Simulation summary

Task: estimate the DFT-r2SCAN result for Sc6CuGa5 (Cmmm).
Answer: absorptive part ε2 of the interband dielectric function averaged from 800 to 2500 nm 22

Q: What does DFT-r2SCAN give for ScAg3 (Pm-3n)?
A: The absorptive part ε2 of the interband dielectric function averaged from 800 to 2500 nm is 23.

Task: estimate the r²SCAN+rVV10 result for SnLa4Se2S (Imma).
Answer: absorptive part ε2 of the interband dielectric function averaged from 800 to 2500 nm 9.0

Task: estimate the DFT-r2SCAN result for Mg4BaGe2 (P42/mnm).
Answer: absorptive part ε2 of the interband dielectric function averaged from 800 to 2500 nm 25

Task: estimate the DFT-r2SCAN result for LaSi5 (C2/m).
Answer: absorptive part ε2 of the interband dielectric function averaged from 800 to 2500 nm 27

Task: estimate the DFT-r2SCAN result for Pd6Ba2SbAs (R-3m).
Answer: absorptive part ε2 of the interband dielectric function averaged from 800 to 2500 nm 20

Q: What does r²SCAN+rVV10 give for PtCoTe4 (C2/m)?
A: The absorptive part ε2 of the interband dielectric function averaged from 800 to 2500 nm is 26.

Q: What does DFT-r2SCAN give for Ga3Ca2Si (Cm)?
A: The absorptive part ε2 of the interband dielectric function averaged from 800 to 2500 nm is 29.

Q: What does DFT-r2SCAN give for EuLaH5 (I41md)?
A: The absorptive part ε2 of the interband dielectric function averaged from 800 to 2500 nm is 3.9.

Q: What does DFT-r2SCAN give for Zn2ZrSi (P4/mmm)?
A: The absorptive part ε2 of the interband dielectric function averaged from 800 to 2500 nm is 16.

Q: What does DFT-r2SCAN give for Cu2Au8Zn (C2/m)?
A: The absorptive part ε2 of the interband dielectric function averaged from 800 to 2500 nm is 19.

Q: What does DFT-r2SCAN give for ZrCuSiAs (P4/nmm)?
A: The absorptive part ε2 of the interband dielectric function averaged from 800 to 2500 nm is 25.

Task: estimate the DFT-r2SCAN result for GaVIr2 (I4/mmm).
Answer: absorptive part ε2 of the interband dielectric function averaged from 800 to 2500 nm 27

Q: What does DFT-r2SCAN give for B2 AlDy?
A: The absorptive part ε2 of the interband dielectric function averaged from 800 to 2500 nm is 18.

Q: What does DFT-r2SCAN give for LaAm3N4 (Cmmm)?
A: The absorptive part ε2 of the interband dielectric function averaged from 800 to 2500 nm is 15.

Task: estimate the DFT-r2SCAN result for ZnNi9Ta2 (P4/mmm).
Answer: absorptive part ε2 of the interband dielectric function averaged from 800 to 2500 nm 42

Task: estimate the DFT-r2SCAN result for Mo3Tm2Si4 (P21/c).
Answer: absorptive part ε2 of the interband dielectric function averaged from 800 to 2500 nm 34

Q: What does DFT-r2SCAN give for PbZn5La2 (Cmcm)?
A: The absorptive part ε2 of the interband dielectric function averaged from 800 to 2500 nm is 36.

Task: estimate the DFT-r2SCAN result for TaNi3 (Pmmn).
Answer: absorptive part ε2 of the interband dielectric function averaged from 800 to 2500 nm 32

Q: What does DFT-r2SCAN give for InSc6P2Se3 (C2/m)?
A: The absorptive part ε2 of the interband dielectric function averaged from 800 to 2500 nm is 19.

Task: estimate the r²SCAN+rVV10 result for Nb2Te (P4/nmm).
Answer: absorptive part ε2 of the interband dielectric function averaged from 800 to 2500 nm 37

Q: What does DFT-r2SCAN give for In3RhTi4 (P4/mmm)?
A: The absorptive part ε2 of the interband dielectric function averaged from 800 to 2500 nm is 34.

Task: estimate the DFT-r2SCAN result for Ta2MnFeIr2Zn2 (P-4m2).
Answer: absorptive part ε2 of the interband dielectric function averaged from 800 to 2500 nm 32

Q: What does DFT-r2SCAN give for Ga2Au2ScLa (P-3m1)?
A: The absorptive part ε2 of the interband dielectric function averaged from 800 to 2500 nm is 26.